compound  symmetry  functional  result
EuNpO4  R-3m  r2SCAN meta-GGA  energy above the convex hull 0.0 meV atom⁻¹; E<sub>coh</sub> 6.37 eV/atom; total DOS at the Fermi energy 0.49 per eV per atom; Sommerfeld parameter γ from the bare DOS at E<sub>F</sub> 6.90 mJ/(mol K²); ρ<sub>calc</sub> 9.57 g cm⁻³; ΔE<sub>f</sub> with SOC -3.415 eV/atom
Sr2Pd3Sn5  Ibam  r2SCAN meta-GGA  energy above the convex hull 0.0 meV atom⁻¹; E<sub>coh</sub> 3.90 eV/atom; total DOS at the Fermi energy 0.34 per eV per atom; Sommerfeld parameter γ from the bare DOS at E<sub>F</sub> 8.1 mJ/(mol K²); ρ<sub>calc</sub> 7.47 g cm⁻³; ΔE<sub>f</sub> with SOC -0.680 eV/atom
CuPt<sub>2</sub>Pd  P4/mmm  r2SCAN meta-GGA  energy above the convex hull 28 meV atom⁻¹; E<sub>coh</sub> 4.93 eV/atom; total DOS at the Fermi energy 1.39 per eV per atom; Sommerfeld parameter γ from the bare DOS at E<sub>F</sub> 13.16 mJ/(mol K²); ρ<sub>calc</sub> 16.29 g cm⁻³; ΔE<sub>f</sub> with SOC -0.090 eV/atom
Zn<sub>5</sub>NiTi  P4/mmm  r2SCAN meta-GGA  energy above the convex hull 33 meV atom⁻¹; E<sub>coh</sub> 2.60 eV/atom; total DOS at the Fermi energy 0.16 per eV per atom; Sommerfeld parameter γ from the bare DOS at E<sub>F</sub> 2.66 mJ/(mol K²); ρ<sub>calc</sub> 7.07 g cm⁻³
NbFeTe<sub>4</sub>  Pmn2<sub>1</sub>  r2SCAN+rVV10  energy above the convex hull 29 meV atom⁻¹; E<sub>coh</sub> 3.92 eV/atom; total DOS at the Fermi energy 0.31 per eV per atom; Sommerfeld parameter γ from the bare DOS at E<sub>F</sub> 4.38 mJ/(mol K²); ρ<sub>calc</sub> 7.13 g cm⁻³; ΔE<sub>f</sub> with SOC -0.300 eV/atom
La<sub>2</sub>B<sub>5</sub>  C2/c  r2SCAN meta-GGA  energy above the convex hull 6 meV atom⁻¹; E<sub>coh</sub> 6.10 eV/atom; total DOS at the Fermi energy 0.27 per eV per atom; Sommerfeld parameter γ from the bare DOS at E<sub>F</sub> 4.41 mJ/(mol K²); ρ<sub>calc</sub> 5.48 g cm⁻³
BaCuRuO5  P-1  r2SCAN meta-GGA  energy above the convex hull 98 meV atom⁻¹; E<sub>coh</sub> 4.78 eV/atom; total DOS at the Fermi energy 0.12 per eV per atom; Sommerfeld parameter γ from the bare DOS at E<sub>F</sub> 2.16 mJ/(mol K²); ρ<sub>calc</sub> 6.12 g cm⁻³
Al<sub>4</sub>Sr<sub>2</sub>Ba  Immm  r2SCAN meta-GGA  energy above the convex hull 64 meV atom⁻¹; E<sub>coh</sub> 3.08 eV/atom; total DOS at the Fermi energy 0.72 per eV per atom; Sommerfeld parameter γ from the bare DOS at E<sub>F</sub> 11.90 mJ/(mol K²); ρ<sub>calc</sub> 3.02 g cm⁻³
ZrYSr<sub>2</sub>As<sub>4</sub>  P2/m  r2SCAN+rVV10  energy above the convex hull 62 meV atom⁻¹; E<sub>coh</sub> 4.72 eV/atom; total DOS at the Fermi energy 0.35 per eV per atom; Sommerfeld parameter γ from the bare DOS at E<sub>F</sub> 6.64 mJ/(mol K²); ρ<sub>calc</sub> 5.21 g cm⁻³
AlGa<sub>2</sub>Ag<sub>3</sub>  Pmmn  r2SCAN meta-GGA  energy above the convex hull 48 meV atom⁻¹; E<sub>coh</sub> 2.97 eV/atom; total DOS at the Fermi energy 0.25 per eV per atom; Sommerfeld parameter γ from the bare DOS at E<sub>F</sub> 3.54 mJ/(mol K²); ρ<sub>calc</sub> 8.11 g cm⁻³
Sn<sub>4</sub>Cs<sub>3</sub>Br<sub>12</sub>  Im-3m  r2SCAN+rVV10  energy above the convex hull 48 meV atom⁻¹; E<sub>coh</sub> 3.01 eV/atom; total DOS at the Fermi energy 0.13 per eV per atom; Sommerfeld parameter γ from the bare DOS at E<sub>F</sub> 5.7 mJ/(mol K²); ρ<sub>calc</sub> 4.13 g cm⁻³; ΔE<sub>f</sub> with SOC -1.214 eV/atom
Al<sub>3</sub>Zn<sub>4</sub>MgLa<sub>2</sub>  P-4m2  r2SCAN meta-GGA  energy above the convex hull 18 meV atom⁻¹; E<sub>coh</sub> 3.05 eV/atom; total DOS at the Fermi energy 0.36 per eV per atom; Sommerfeld parameter γ from the bare DOS at E<sub>F</sub> 8.4 mJ/(mol K²); ρ<sub>calc</sub> 5.19 g cm⁻³
InRhNb  P6<sub>3</sub>/mmc  r2SCAN meta-GGA  energy above the convex hull 24 meV atom⁻¹; E<sub>coh</sub> 5.14 eV/atom; total DOS at the Fermi energy 0.41 per eV per atom; Sommerfeld parameter γ from the bare DOS at E<sub>F</sub> 2.88 mJ/(mol K²); ρ<sub>calc</sub> 10.11 g cm⁻³
Pd<sub>2</sub>Ni<sub>2</sub>Ti<sub>2</sub>ZrAs<sub>4</sub>  Pm  r2SCAN meta-GGA  energy above the convex hull 34 meV atom⁻¹; E<sub>coh</sub> 4.79 eV/atom; total DOS at the Fermi energy 0.18 per eV per atom; Sommerfeld parameter γ from the bare DOS at E<sub>F</sub> 4.6 mJ/(mol K²); ρ<sub>calc</sub> 7.67 g cm⁻³
Cu<sub>3</sub>Pd<sub>4</sub>V  P4/mmm  r2SCAN meta-GGA  energy above the convex hull 0.0 meV atom⁻¹; E<sub>coh</sub> 4.30 eV/atom; total DOS at the Fermi energy 0.15 per eV per atom; Sommerfeld parameter γ from the bare DOS at E<sub>F</sub> 2.88 mJ/(mol K²); ρ<sub>calc</sub> 10.3 g cm⁻³
InNiCoTi  F-43m  r2SCAN meta-GGA  energy above the convex hull 10 meV atom⁻¹; E<sub>coh</sub> 4.45 eV/atom; total DOS at the Fermi energy 0.26 per eV per atom; Sommerfeld parameter γ from the bare DOS at E<sub>F</sub> 2.48 mJ/(mol K²); ρ<sub>calc</sub> 8.24 g cm⁻³
Pd<sub>2</sub>HfY  P4/mmm  r2SCAN meta-GGA  energy above the convex hull 51 meV atom⁻¹; E<sub>coh</sub> 5.42 eV/atom; total DOS at the Fermi energy 0.82 per eV per atom; Sommerfeld parameter γ from the bare DOS at E<sub>F</sub> 7.72 mJ/(mol K²); ρ<sub>calc</sub> 9.99 g cm⁻³; ΔE<sub>f</sub> with SOC -0.752 eV/atom
InZn<sub>2</sub>Hf<sub>2</sub>  Cmmm  r2SCAN meta-GGA  energy above the convex hull 0.0 meV atom⁻¹; E<sub>coh</sub> 3.91 eV/atom; total DOS at the Fermi energy 0.38 per eV per atom; Sommerfeld parameter γ from the bare DOS at E<sub>F</sub> 4.45 mJ/(mol K²); ρ<sub>calc</sub> 10.92 g cm⁻³; ΔE<sub>f</sub> with SOC -0.293 eV/atom
ZnHf  Pm-3m  r2SCAN meta-GGA  energy above the convex hull 11 meV atom⁻¹; E<sub>coh</sub> 4.15 eV/atom; total DOS at the Fermi energy 0.23 per eV per atom; Sommerfeld parameter γ from the bare DOS at E<sub>F</sub> 1.10 mJ/(mol K²); ρ<sub>calc</sub> 11.48 g cm⁻³; ΔE<sub>f</sub> with SOC -0.237 eV/atom
MgCu5  P-62m  r2SCAN meta-GGA  energy above the convex hull 52 meV atom⁻¹; E<sub>coh</sub> 3.54 eV/atom; total DOS at the Fermi energy 0.29 per eV per atom; Sommerfeld parameter γ from the bare DOS at E<sub>F</sub> 4.02 mJ/(mol K²); ρ<sub>calc</sub> 7.59 g cm⁻³
Al<sub>4</sub>La<sub>3</sub>Ge<sub>2</sub>  C2/m  r2SCAN meta-GGA  energy above the convex hull 7 meV atom⁻¹; E<sub>coh</sub> 4.48 eV/atom; total DOS at the Fermi energy 0.33 per eV per atom; Sommerfeld parameter γ from the bare DOS at E<sub>F</sub> 7.11 mJ/(mol K²); ρ<sub>calc</sub> 5.09 g cm⁻³
In<sub>2</sub>Pt<sub>8</sub>Sb  P4/mmm  r2SCAN meta-GGA  energy above the convex hull 0.0 meV atom⁻¹; E<sub>coh</sub> 5.22 eV/atom; total DOS at the Fermi energy 0.48 per eV per atom; Sommerfeld parameter γ from the bare DOS at E<sub>F</sub> 12.3 mJ/(mol K²); ρ<sub>calc</sub> 16.95 g cm⁻³; ΔE<sub>f</sub> with SOC -0.383 eV/atom
RbFe2Cl8  C2/m  r2SCAN+U+rVV10  energy above the convex hull 98 meV atom⁻¹; total DOS at the Fermi energy 0.11 per eV per atom; Sommerfeld parameter γ from the bare DOS at E<sub>F</sub> 2.9 mJ/(mol K²); ρ<sub>calc</sub> 2.51 g cm⁻³
Sn4As2P  I-42m  r2SCAN+rVV10  energy above the convex hull 90 meV atom⁻¹; E<sub>coh</sub> 3.35 eV/atom; total DOS at the Fermi energy 0.53 per eV per atom; Sommerfeld parameter γ from the bare DOS at E<sub>F</sub> 8.68 mJ/(mol K²); ρ<sub>calc</sub> 5.64 g cm⁻³; ΔE<sub>f</sub> with SOC 0.019 eV/atom